{"formula": "Na6Nb3O28P6Sb", "sg": "P1, no. 1", "xc": "DFT-r2SCAN", "unit cell volume [Å³]": 560.6, "number of formula units Z": 1, "volume per atom [Å³]": 12.74}
{"formula": "TaSn2", "sg": "Fddd", "xc": "DFT-r2SCAN", "volume of the conventional unit cell (Z = 16) [Å³]": 1073}
{"formula": "lonsdaleite silicon", "xc": "DFT-r2SCAN", "unit cell volume [Å³]": 80.64, "number of atoms in the cell": 4, "volume per atom [Å³]": 20.16}
{"formula": "OSZn2", "sg": "I-42d, no. 122", "xc": "DFT-r2SCAN", "volume of the unit cell [Å³]": 243.4, "number of formula units Z": 4}
{"formula": "Mg3O4Zn", "sg": "Pm-3m, no. 221", "xc": "DFT-r2SCAN", "volume of the unit cell (8 atoms) [Å³]": 75.28}
{"formula": "Gd2O14S2Te2Zn", "sg": "P-1, no. 2", "xc": "DFT-r2SCAN", "volume of the conventional unit cell [Å³]": 291.9, "number of formula units Z": 1}
{"formula": "Mg4Pt2PdAu", "sg": "R-3m", "xc": "SOGGA11", "unit-cell volume (hexagonal axes) [Å³]": 394.3, "number of formula units Z": 3}
{"formula": "AgRh2Ti3", "sg": "P4/mmm, no. 123", "xc": "r2SCAN+rVV10", "volume of the unit cell [Å³]": 93.24, "number of formula units Z": 1}
{"formula": "AlSiZr2", "sg": "Amm2, no. 38", "xc": "DFT-r2SCAN", "volume of the conventional unit cell (8 atoms) [Å³]": 150.2}
{"formula": "MgN4Ti2V", "sg": "I-4m2, no. 119", "xc": "DFT-PBEsol", "unit cell volume (Z = 2) [Å³]": 145.6, "volume per atom [Å³]": 9.100}
{"formula": "CuGaIrPd", "sg": "F-43m, no. 216", "xc": "HSEsol+SOC", "unit cell volume [Å³]": 210.4, "number of formula units Z": 4, "volume per atom [Å³]": 13.15}
{"formula": "manganese disilicide", "sg": "I4/mcm, no. 140", "xc": "DFT-HSE06", "cell volume [Å³]": 145.4, "number of atoms in the cell": 12}
{"formula": "CrBC", "sg": "P-6m2", "xc": "PET-OMat-S (machine-learned potential)", "volume of the conventional unit cell (3 atoms) [Å³]": 23.50}
{"formula": "Ga4Ge3", "sg": "C2/m, no. 12", "xc": "DFT-r2SCAN", "cell volume (140 atoms) [Å³]": 2953}
{"formula": "LiRu4Sb2Sc", "sg": "P4/mmm, no. 123", "xc": "DFT-r2SCAN", "unit-cell volume (Z = 1) [Å³]": 121.7}
{"formula": "AlFe6GaGe4", "sg": "Immm, no. 71", "xc": "r2SCAN+rVV10", "cell volume [Å³]": 346.3, "number of formula units Z": 2, "volume per atom [Å³]": 14.43}